Formula & Space group & Functional & Energy above the convex hull [meV/atom] & Crystal binding energy relative to isolated atoms [eV/atom] & N(E_F) [per eV per atom] & Bare electronic specific heat coefficient γ [mJ/(mol K²)] & Mass per unit volume [g cm⁻³] \\
\hline
tetragonal SrYS2 & No. 123 & r2SCAN & 92 & 5.23 & 0.29 & 2.76 & 4.20 \\
monoclinic Nb25S48 & No. 8 & r2SCAN & 0.0 & 5.38 & 0.29 & 50.4 & 4.38 \\